When CsIn2TiBr6 (space group Cm) is calculated with r2SCAN+U+rVV10, the unit cell volume is 660.8 Å³, the number of formula units Z is 2 and the volume per atom is 33.04 Å³.

We ran r2SCAN+rVV10 on BaHf6N8 (space group #10) and found that its unit cell volume is 210.3 Å³ and its number of formula units Z is 1.